First-principles data

Q: What does r2SCAN with spin–orbit coupling give for tetragonal BaIr₄In₂Ge₄ (#121)?
A: The valence-band spin splitting Δ_v is 51 meV, the linear spin-splitting coefficient for holes is 0.75 eV Å and the energy separation of the spin-split conduction bands is 90 meV.

Task: estimate the r2SCAN+U result for monoclinic Sr₂MgPuO₆ (#14).
Answer: energy above the convex hull 17 meV/atom and density 6.61 g/cc

Q: What does r2SCAN+U+rVV10 give for cubic Cs₂KMoCl₆ (#225)?
A: The magnetic moment is 0.0 μB per atom.

Task: estimate the r2SCAN+rVV10 result for non-crystalline Si₀.₆₃Al₀.₃₇O₁.₃₄₃N₀.₃₁₅ (remark: a learned potential made the glass).
Answer: amorphous limit of thermal conductivity (Cahill–Pohl) at room temperature 1.3 W/mK, high-T Cahill-Watson-Pohl minimum thermal conductivity 1.6 W/mK, v_L 7.21 km s⁻¹ and transverse sound velocity v_t 4.20 km s⁻¹